Calculations on SrAu5 (P6/mmm) with r²SCAN yield a Drude plasma energy (mean over directions) of 6.264 eV, a Drude plasma energy (in the basal plane) of 5.093 eV, a Drude plasma energy (along c) of 8.115 eV, a resistivity times mean free path, ρλ (mean over directions) of 12.77 10⁻¹⁶ Ω m², a resistivity times mean free path, ρλ (in the basal plane) of 17.07 10⁻¹⁶ Ω m² and a resistivity times mean free path, ρλ (along c) of 8.491 10⁻¹⁶ Ω m².

With HSE06, we obtain for monoclinic YCu2ScTe4 (P2/m) a computed band gap of 0.8 eV.

Calculations on Zr2Al (I4/mcm) with GGA-PBEsol yield an energy of formation of -0.3 eV/atom.

With r2SCAN+U, we obtain for CuMg14NiO16 (Pmmm) an energy above hull of 13 meV/atom and a density of 4.01 g/cm³.

Calculations on orthorhombic Er3GaS6 (Cmc21) with r²SCAN yield a density of 5.71 g/cm³ and an energy above competing phases of 0 meV/atom. Measurements on Er3GaS6 (Cmc21) find a density of 5.83 g/cm³ (orthorhombic, X-ray density).

With HSE06, we obtain for triclinic Ag3CuZnBeSi2Se7S (P1) a computed least direct gap of 2.36 eV.

Calculations on monoclinic LiWMoO3(PO4)2 (Cm) with r2SCAN+U yield an energy of formation of -2.3 eV/atom.

Calculations on tetragonal Mg4IrIn3 (P4/mmm) with r²SCAN yield a states at the Fermi level of 0.35 per eV per atom.